Computed values

| formula | symmetry | theory | mean net atomic charge of Ba from Bader analysis [e] | mean net atomic charge of Pd from Bader analysis [e] | mean net atomic charge of P from Bader analysis [e] |
|---|---|---|---|---|---|
| monoclinic Ba2PdP | P21/m | r²SCAN+rVV10 | 1.15 | -0.96 | -1.34 |